SiC(111)B [F4̄3m]/tetragonal MgSiAs₂(100) heterojunction / r2SCAN+rVV10 with HSE06 band edges / valence band offset of the film with respect to the substrate: -0.69 eV / conduction band offset of the film with respect to the substrate: -0.22 eV
orthorhombic GdAlO₃(100)/cubic CdS(110) heterojunction / r2SCAN+rVV10 with HSE06 band edges (remark: 4f levels left out) / valence band offset of the film with respect to the substrate: -1.61 eV / conduction band offset of the film with respect to the substrate: 3.12 eV
tetragonal ZnSiAs₂(110)/tetragonal Si₃Ge(112) [diamond structure (110)] heterojunction / r2SCAN+rVV10 (remark: not checked against measurements) / valence band offset of the film with respect to the substrate: -0.32 eV / conduction band offset of the film with respect to the substrate: 0.55 eV
F-43m CdS(100) on I-42d MgGeP2(001) / r2SCAN+rVV10 with HSE06 band edges (remark: not checked against measurements) / valence band offset of the film with respect to the substrate: -0.50 eV / conduction band offset of the film with respect to the substrate: -0.48 eV
C2/c BiVO4(110) on P42/mnm MnF2(100) / r2SCAN+rVV10 with HSE06 band edges / valence band offset of the film with respect to the substrate: -0.0128 eV / conduction band offset of the film with respect to the substrate: -1.69 eV
Fd-3m Mg2GeO4(111) on Pnma SrZnO2(001) / r2SCAN+rVV10 with HSE06 band edges / valence band offset of the film with respect to the substrate: -1.42 eV / conduction band offset of the film with respect to the substrate: -0.03 eV
F-43m CuBr(110) on Fm-3m Li2S(110) / r2SCAN+rVV10 with HSE06 band edges / valence band offset of the film with respect to the substrate: 1.16 eV / conduction band offset of the film with respect to the substrate: -0.98 eV
hexagonal ZnO(112̄0)/mullite-type Bi₂Al₄O₉(010) heterojunction / r2SCAN+rVV10 with HSE06 band edges / valence band offset of the film with respect to the substrate: -0.0246 eV / conduction band offset of the film with respect to the substrate: -1.36 eV
P3221 CaIr2P2(0001) on R-3m RbHoO2(0001) / r2SCAN+rVV10 with HSE06 band edges (remark: 4f levels left out) / valence band offset of the film with respect to the substrate: 0.53 eV / conduction band offset of the film with respect to the substrate: -3.86 eV
orthorhombic SrGd₂O₄(001)/rhombohedral InSe(0001) heterojunction / r2SCAN+rVV10 with HSE06 band edges (remark: 4f levels left out) / valence band offset of the film with respect to the substrate: -0.70 eV / conduction band offset of the film with respect to the substrate: 3.27 eV
hexagonal CuI(0001)A/hexagonal WS₂(0001) heterojunction / r2SCAN+rVV10 with HSE06 band edges / valence band offset of the film with respect to the substrate: 0.526 eV / conduction band offset of the film with respect to the substrate: 1.62 eV
orthorhombic Ag₅SbS₄(010)/cubic PbSe(111) heterojunction / r2SCAN+rVV10 with HSE06 band edges / valence band offset of the film with respect to the substrate: -1.57 eV
P63mc ZnO(10-10) on Fm-3m CaO(100) / r2SCAN+rVV10 with HSE06 band edges / valence band offset of the film with respect to the substrate: -0.0888 eV / conduction band offset of the film with respect to the substrate: -2.88 eV
hexagonal ZnO(112̄0)/tetragonal SrWO₄(001) heterojunction / r2SCAN+rVV10 with HSE06 band edges / valence band offset of the film with respect to the substrate: 1.20 eV / conduction band offset of the film with respect to the substrate: -2.23 eV
cubic CoCr₂O₄(100)/cubic Si(100) heterojunction / r2SCAN+rVV10 with HSE06 band edges / valence band offset of the film with respect to the substrate: -1.49 eV / conduction band offset of the film with respect to the substrate: 1.24 eV
tetragonal BaTiO₃(100)/cubic Ba₂MgWO₆(100) heterojunction / r2SCAN+rVV10 with HSE06 band edges / valence band offset of the film with respect to the substrate: 0.638 eV / conduction band offset of the film with respect to the substrate: -0.367 eV